Computed values

DFT-r2SCAN run on CaGaGe in C2/m finished: Ga 4s orbital occupancy per atom = 1.2, centroid of the occupied Ga 4s PDOS (E_F = 0) = -6.88 eV, Ga 4p orbital occupancy per atom = 2.3, centroid of the occupied Ga 4p PDOS (E_F = 0) = -3.90 eV, Ge 4s orbital occupancy per atom = 1.5, centroid of the occupied Ge 4s PDOS (E_F = 0) = -8.59 eV